{"compound": "ScMoO2", "space_group": "C2/c", "method": "spin-polarised G0W0@HSE06 (with r2SCAN+U's spin-orbit coupling added)", "exchange splitting of the conduction band minimum from G0W0 on top of HSE06 including spin-orbit coupling [eV]": 0.00, "HSE06+G0W0+SOC energy of the lowest empty d level relative to the conduction band minimum [eV]": 1.06}